First-principles data

potassium hexabromoselenate(IV) (space group Fm-3m, #225) by PET-OMat-S (machine-learned potential) → cell volume V (36 atoms) 1230 Å³
KNaNb2O4F4 (space group Pnma) by r²SCANh → cell volume V (48 atoms) 684.0 Å³, volume per atom 14.25 Å³
SrPd2Au4 (space group I4/mmm, #139) by DFT-PBEsol → cell volume V 260.0 Å³, number of formula units Z 2
Pd4Pt (space group Fmmm, #69) by DFT-HSE06 → cell volume V 298.6 Å³, number of atoms in the cell 20
HfPtMn (space group I4mm, #107) by DFT-HSE06 → cell volume V (Z = 2) 104.9 Å³
TiFe5 (space group Cmmm, #65) by DFT-r2SCAN (remark: doubtful) → cell volume V 146.0 Å³, number of atoms in the cell 12, volume per atom 12.17 Å³
La3Ni4Ge2 (space group C2/m, #12) by DFT-r2SCAN → cell volume V 369.5 Å³, number of atoms in the cell 18
SrCuZn2In (space group Imm2) by r²SCAN+SOC → cell volume V 210.8 Å³, number of formula units Z 2
LaSnSe (space group P4/nmm) by PET-OMat-S (machine-learned potential) → cell volume V 171.7 Å³, number of atoms in the cell 6, volume per atom 28.62 Å³
TiNb2VN4 (space group Pmm2, #25) by DFT-HSE06 → cell volume V 77.37 Å³, number of formula units Z 1
VCo7 (space group P-6m2, #187) by SevenNet-l3i5 (machine-learned potential) → cell volume V 86.53 Å³, number of atoms in the cell 8
Fr6SnCl8 (space group R-3, #148) by r²SCAN+rVV10 → cell volume V (hexagonal axes, Z = 3) 1777 Å³
Rb6As2TeSe3S4 (space group Cm, #8) by DFT-HSE06 → cell volume V (32 atoms) 1142 Å³
Co3Cu2Al8 (space group Cmmm, #65) by DFT-r2SCAN → cell volume V 366.6 Å³, number of formula units Z 2
GeSiB7As7 (space group Pmm2) by DFT-HSE06 → cell volume V 231.2 Å³, number of atoms in the cell 16
Hg4MgSeTe4 (space group R3m, #160) by revPBE+D3(BJ) → cell volume V (hexagonal axes) 1002 Å³, number of atoms in the cell 30
Zn3WN4 (space group P2_1, #4) by DFT-PBEsol → cell volume V (16 atoms) 198.9 Å³
orthorhombic I (space group Cmce) by DFT-HSE06 → cell volume V (8 atoms) 392.7 Å³
IrGe (space group Pnma, #62) by DFT-r2SCAN → cell volume V 125.2 Å³, number of formula units Z 4, volume per atom 15.65 Å³
Rb3Zn2F9 (space group R-3c) by DFT-r2SCAN → cell volume V (hexagonal axes) 1321 Å³, number of formula units Z 6
InGa3N2As2 (space group P3m1, #156) by PET-OMAD-S (machine-learned potential) → cell volume V 142.1 Å³, number of atoms in the cell 8
Fe5Ge7 (space group I4mm) by DFT-PBEsol → cell volume V (24 atoms) 336.3 Å³, volume per atom 14.01 Å³
La2PbTe (space group R-3m, #166) by r²SCAN+rVV10 → cell volume V (hexagonal axes, 12 atoms) 424.0 Å³
NaLiCu2S2 (space group Imm2, #44) by DFT-PBEsol → cell volume V 387.2 Å³, number of formula units Z 4
Nb5Cu (space group Cmmm) by SG4 → cell volume V 199.2 Å³, number of formula units Z 2, volume per atom 16.60 Å³
BaPtGa3 (space group I4mm, #107) by DFT-r2SCAN → cell volume V (10 atoms) 218.1 Å³
MoCu3Al2 (space group P4/mmm, #123) by DFT-PBEsol → cell volume V 77.37 Å³, number of formula units Z 1
B5PN2Sb2 (space group I-4m2, #119) by PET-OMAD-S (machine-learned potential) → cell volume V (20 atoms) 223.4 Å³
Lu3C4 (space group P4/mmm, #123) by DFT-r2SCAN → cell volume V 95.06 Å³, number of formula units Z 1
Sc2Ru4GaIn (space group P4/mmm) by DFT-PBEsol → cell volume V 122.5 Å³, number of formula units Z 1, volume per atom 15.32 Å³
LaPt4ZnGa2 (space group R-3m, #166) by vdW-DF2 → cell volume V (hexagonal axes, Z = 3) 479.2 Å³
TmSm2Co2Al9 (space group Immm) by DFT-PBE → cell volume V (Z = 2) 509.6 Å³